Calculated properties

Ag2CuSb (Pmn21) by PET-OMat-S (machine-learned potential) → volume of the conventional unit cell (8 atoms) 146.5 Å³
MgZnO2 (P3m1) by PET-OMAD-S (machine-learned potential) → conventional cell volume 47.44 Å³, number of atoms in the cell 4, volume per atom 11.86 Å³